Calculated properties

Crystal; Symmetry; Theory; Total magnetic moment per atom [μB/atom]
SeOCl₂; Pnma, #62; r2SCAN+D4; 0.00
CsPb₂Ta₃O₁₀; P4/mmm, #123; HSE06; 0.00
RbBF₄; F4̄3m, #216; r2SCAN; 0.00
Sc4Zr4Pt7Cu; P-43m; r2SCAN; 0.00